| Formula | Symmetry | System | Theory | Remark | Result | experiment |
|---|---|---|---|---|---|---|
| rhombohedral KPrTe₂(101̄4) with a cubic RuAl(110) overlayer, fit 2 | - | - | r2SCAN+rVV10 | - | shortest distance across 2.64 Å; interface dipole 1.13 eV | - |
| K₂PbPuCl₈ | Pmmm | - | HSE06 hybrid DFT | - | calculated least direct gap 1.35 eV | - |
| LaAlTe₂ | Pm | - | r2SCAN+rVV10 | - | vibrational free energy (50 K) 24 meV/atom; vibrational free energy (100 K) 18 meV/atom; vibrational free energy (200 K) -6 meV/atom; vibrational free energy (298 K) -42 meV/atom; vibrational free energy (600 K) -196 meV/atom; vibrational free energy (1000 K) -460 meV/atom | - |
| GaAl3BP5 | R3m | - | r2SCAN meta-GGA | - | electron effective mass 0.21 m_e | - |
| Mg6ZnVO8 | P4/mmm | at 600 K | r2SCAN+U | - | lattice thermal conductivity 11 W/(m K); isotopically pure lattice thermal conductivity 11 W/(m K); lattice thermal conductivity in 100 nm grains 6.3 W/(m K); lattice thermal diffusivity 2.6 mm²/s; isochoric heat capacity 4.06 MJ/(m³ K); heat capacity weighted anharmonic linewidth percent of frequency 3.1 | - |
| TlBiCo2Cl8 | R-3 | - | r2SCAN+U+rVV10 | - | hole mass (in the ab plane) 9.8 m_e; hole mass (along c) 16 m_e | - |
| cubic NaF(100)/rhombohedral RbHoSe₂(101̄4) interface | - | - | r2SCAN+rVV10 with HSE06 band edges | 4f levels left out | valence offset (film less substrate) -4.99 eV; conduction offset (film less substrate) 1.29 eV | - |
| Y₂Rh₃Si | R3̄m | - | r2SCAN meta-GGA | - | interband ε2 (3 eV) 12; interband ε2 (5 eV) 7.8 | - |
| Ni₄Au₂Si₇ | C2/m | - | r2SCAN meta-GGA | - | plasma frequency 4.04 eV; rms Fermi velocity 8.04 ×10⁵ m/s; resistivity times mean free path 25.2 ×10⁻¹⁶ Ω m²; lowest plasma frequency 2.49 eV; highest plasma frequency 5.77 eV; resistivity times mean free path along best axis 12.7 ×10⁻¹⁶ Ω m² | - |
| CdZn₆O₇ | Imm2 | neutral O vacancy (V_O) (site 2 of 4), 28-atom cell | DFT (PBEsol) | - | calculated widest gap near the Fermi level 0.647 eV; calculated gap between filled and empty levels 0.647 eV | - |
| LaGaOSe₂ | Pca2₁ | at 600 K | r2SCAN meta-GGA | - | median free path (heat carriers) 15 nm; median speed (heat carriers) 2.0 km/s; median lifetime (heat carriers) 8.2 ps | - |
| BaLa₂TeO₇ | P2₁/c | - | r2SCAN meta-GGA | - | electrons per atom (filled shells, Ba 5p) 5.9; band centre from the valence band top (filled shells, Ba 5p) -10.64 eV; electrons per atom (filled shells, La 5d) 1.1; band centre from the valence band top (filled shells, La 5d) -2.11 eV; electrons per atom (filled shells, La 4f) 0.2; band centre from the valence band top (filled shells, La 4f) -1.18 eV | - |
| LaInSnGe | Pmmm | - | r2SCAN meta-GGA | - | electrons per atom (filled shells, Ge 4s) 1.5; band centre from the Fermi level (filled shells, Ge 4s) -7.93 eV; electrons per atom (filled shells, Ge 4p) 2.5; band centre from the Fermi level (filled shells, Ge 4p) -2.33 eV | - |
| Zr3NiRhPdAl3 | P-6 | - | r2SCAN meta-GGA | - | quadrupole coupling size (Ni) 13.4 MHz; highest NQR line (Ni) 6.69 MHz; field gradient Vzz (Rh) 19.2 ×10²¹ V/m²; field gradient's asymmetry (Rh) 0.00; field gradient Vzz (Pd) 16.3 ×10²¹ V/m²; field gradient's asymmetry (Pd) 0.00 | - |
| NbAs₀.₅P₀.₅ | I4₁md | random-alloy phase | r2SCAN meta-GGA | - | mixing energy 9.9 meV/atom; interaction parameter 0.079 eV per shared site; density 7.22 g/cm³; volume above Vegard's law 0.0 % | - |
| cubic FeCo(110)/orthorhombic OsP₂(010) contact | - | - | r2SCAN+rVV10 with HSE06 band edges | this method failed a lab check: a barrier's change between two metals on one substrate | electron barrier 0.137 eV; hole barrier 1.24 eV | - |
| CsBaVS₄ | P2₁/m | - | r2SCAN+rVV10 shifted to the HSE06 gap | - | refractive index at 589 nm (at 35° from c) 2.38; refractive index at 589 nm (along b) 2.54; refractive index at 589 nm (at 15° from a) 2.56 | - |
| (110)-oriented CuHg₂GaSe₄ surface | I4̄2m | outermost layer half a layer of Hg₂Se₂, subsurface CuGaSe₂ | r2SCAN+rVV10 | - | tensile surface stress averaged over directions 0.4 N/m | - |
| Cs₆GaSb₃ | P2₁/m | - | r2SCAN+rVV10 | - | electron density of states mass 0.49 m_e; effective density of conduction states at 300 K 8.6e+18 per cm³; distance to the next conduction band 0.25 eV; hole mass 1.8 m_e; hole density of states mass 1.4 m_e; effective density of valence states at 300 K 4.2e+19 per cm³ | - |
| ZrFeCoSi₂ | I4̄m2 | - | r2SCAN meta-GGA | - | interband ε2 (0.5 eV) 49; interband ε2 (0.75 eV) 32; interband ε2 (1 eV) 26; interband ε2 (1.25 eV) 22; interband ε2 (1.5 eV) 16; interband ε2 (2 eV) 14 | - |
| (101̄1)-oriented ZnSnSbAs surface | R3m | outermost layer Sb, subsurface Sn | r2SCAN+rVV10 | - | work function 4.89 eV | - |
| α-manganese molybdate | C2/m | - | r2SCAN+rVV10 | - | density 4.26 g/cm³; energy above competing phases 54 meV/atom; cohesive energy 5.63 eV/atom | density = 4.05 g/cm³ (monoclinic, 298 K) |
| BeSnAsP | I212121 | at 600 K | r2SCAN meta-GGA | - | frequency below which heat is carried in 100 nm grains (50%) 66 cm-1; frequency below which heat is carried in 100 nm grains (90%) 135 cm-1 | - |
| La₄MnSi₃O₁₃ | P6₃ | at 600 K | r2SCAN+U | - | median free path (heat carriers) 8.3 nm; median speed (heat carriers) 2.8 km/s; median lifetime (heat carriers) 2.9 ps | - |